Simulation summary

Task: estimate the GGA-PBE result for half-Heusler MgPtSb in F-43m.
Answer: unit-cell volume (Z = 4) 256.8 Å³

Q: What does r2SCAN meta-GGA give for Zr3O in No. 182?
A: The cell volume is 143.7 Å³ and the number of formula units Z is 2.

Task: estimate the rev-vdW-DF2 result for Hf2S2SeTe in Pm.
Answer: conventional cell volume 149.4 Å³ and number of formula units Z 1

Task: estimate the r2SCAN meta-GGA result for HfCr4Al3 in P4/mmm.
Answer: conventional cell volume (Z = 1) 119.1 Å³ and volume per atom 14.88 Å³

Q: What does vdW-DF-cx give for MnS2 in Fmm2?
A: The conventional cell volume is 189.6 Å³, the number of atoms in the cell is 12 and the volume per atom is 15.80 Å³.

Q: What does MACE-MPA-0 (machine-learned potential) give for MoCr4N3 in No. 194?
A: The unit cell volume (Z = 2) is 156.8 Å³.

Task: estimate the PET-OMAD-S (machine-learned potential) result for In2Pt in No. 225.
Answer: conventional cell volume 259.0 Å³, number of formula units Z 4 and volume per atom 21.58 Å³

Task: estimate the SevenNet-0+D3(BJ) (machine-learned potential) result for NaCuIn2Se4 in C2.
Answer: volume of the unit cell (Z = 2) 434.2 Å³

Q: What does r²SCAN+rVV10 give for ordered InTe0.5Se0.5 in No. 187?
A: The volume of the unit cell is 259.7 Å³ and the number of atoms in the cell is 8.

Task: estimate the r²SCAN+U+rVV10 result for RuSiO6 in No. 2.
Answer: volume of the unit cell 414.4 Å³, number of formula units Z 4 and volume per atom 12.95 Å³

Task: estimate the r²SCAN+SOC result for PtSrGe3 in No. 42.
Answer: unit-cell volume (20 atoms) 411.4 Å³

Task: estimate the r2SCAN meta-GGA result for AlCuNb in No. 74.
Answer: volume of the conventional unit cell (Z = 4) 174.0 Å³ and volume per atom 14.50 Å³

Q: What does HSE06 hybrid DFT give for Bi2PdZr6 in No. 189?
A: The cell volume is 202.6 Å³ and the number of formula units Z is 1.

Q: What does rigid-ion Morse (force field) give for Ca2GeO4 in No. 40?
A: The conventional cell volume (Z = 4) is 381.3 Å³.

Task: estimate the r²SCAN+D3 result for stibnite Sb2S3.
Answer: cell volume (Z = 4) 493.0 Å³ and volume per atom 24.65 Å³

Q: What does r2SCAN meta-GGA give for OsLi4O5 in No. 2?
A: The unit cell volume is 174.6 Å³ and the number of formula units Z is 2.

Task: estimate the SevenNet-0 (machine-learned potential) result for Ga2Fe2Si in No. 12.
Answer: conventional cell volume (10 atoms) 134.3 Å³

Q: What does GGA-PBEsol give for AgRb4CsO2Te in No. 123?
A: The unit-cell volume is 307.2 Å³, the number of formula units Z is 1 and the volume per atom is 34.13 Å³.

Q: What does GGA-PBE give for Sr2TiPbO6 in P4/mmm?
A: The conventional cell volume is 141.8 Å³, the number of formula units Z is 1 and the volume per atom is 14.18 Å³.

Task: estimate the r2SCAN meta-GGA result for Ru2Ge3 in P-4c2.
Answer: conventional cell volume (20 atoms) 305.6 Å³

Q: What does GGA-PBEsol give for TiFe2NiO6 in No. 146?
A: The unit-cell volume (hexagonal axes, 30 atoms) is 282.6 Å³.

Q: What does r2SCAN meta-GGA give for Al16Ba8O31 in No. 5?
A: The unit cell volume is 1652 Å³ and the number of formula units Z is 2.

Q: What does GGA-PBEsol give for ordered CdSe0.75Te0.25 in No. 8?
A: The cell volume V is 474.8 Å³, the number of atoms in the cell is 16 and the volume per atom is 29.68 Å³.

Q: What does r²SCAN+rVV10 give for chalcopyrite CdSiAs2?
A: The unit-cell volume is 378.7 Å³ and the number of formula units Z is 4.

Q: What does r2SCAN meta-GGA give for NiSn7Ge16O48 in C2?
A: The unit cell volume (Z = 2) is 1879 Å³.

Task: estimate the GGA-PBEsol result for Zn2Li2NP in No. 160.
Answer: unit cell volume (hexagonal axes) 223.1 Å³, number of formula units Z 3 and volume per atom 12.39 Å³

Q: What does PET-MAD-S 1.6 (machine-learned potential) give for HfGeSe in No. 129?
A: The volume of the unit cell is 113.3 Å³, the number of atoms in the cell is 6 and the volume per atom is 18.88 Å³.

Q: What does SCAN give for AgSbO3 in Cmce?
A: The unit cell volume is 564.4 Å³, the number of formula units Z is 8 and the volume per atom is 14.11 Å³.

Q: What does rVV10 give for OsS2Br12 in C2/m?
A: The volume of the unit cell (30 atoms) is 942.8 Å³.

Q: What does r2SCAN meta-GGA give for HfZr2Co in Cmcm?
A: The cell volume (Z = 4) is 314.2 Å³.

Q: What does r²SCAN+U give for MnBiO3 in No. 9?
A: The cell volume V is 249.2 Å³ and the number of formula units Z is 4.

Q: What does SevenNet-0+D3(BJ) (machine-learned potential) give for ZnHg2SeTe2 in No. 119?
A: The cell volume V (12 atoms) is 371.5 Å³.